Simulation summary

| compound | space group | case | theory | Ir isomer shift relative to Ir metal [mm/s] |
|---|---|---|---|---|
| Mg-Ir-Zn compound Mg<sub>6</sub>IrZn<sub>12</sub> | R-3 | 193Ir nuclear gamma resonance (NGR) spectrum | r2SCAN | -0.12 |
| Rh-Ir-In compound Rh<sub>2</sub>IrIn<sub>4</sub> | R-3m | 193Ir nuclear gamma resonance (NGR) spectrum | r2SCAN | -1.74 |